Computed values

| crystal | symmetry | theory | result |
|---|---|---|---|
| Ir3 Ni1 Sc4 | I4/mmm | r2SCAN | C11 249 GPa; C12 99.0 GPa; C13 136 GPa; C33 213 GPa; C44 78.9 GPa; C66 67.9 GPa |
| Sr3Pd7Zn2 | R-3m | r2SCAN | C11 148 GPa; C12 68.8 GPa; C13 63.5 GPa; C33 166 GPa; C44 33.9 GPa; C14 8.2 GPa |
| Cu2 Mn3 O8 | C2/m | r²SCAN+U | C46 1.4 GPa |
| B3 Cd5 F1 O9 | Cm | r2SCAN | C46 4.5 GPa |
| In3 Te2 | R-3m | r²SCAN+rVV10 | C11 62.2 GPa; C12 24.6 GPa; C13 25.9 GPa; C33 57.4 GPa; C44 30.7 GPa; C14 -11.0 GPa |
| B3 Ca4 Ho1 O10 | Cm | r2SCAN | C44 27.8 GPa; C55 47.4 GPa; C66 56.8 GPa; C15 6.3 GPa; C25 1.2 GPa; C35 4.4 GPa |
| Ga1 Mn1 Ta6 | Pm-3 | r2SCAN | C11 365 GPa; C12 93.1 GPa; C44 88.6 GPa |
| Au8 Bi3 Ca1 | R3m | r2SCAN | C11 135 GPa; C12 88.9 GPa; C13 79.4 GPa; C33 140 GPa; C44 20.6 GPa; C14 -2.8 GPa |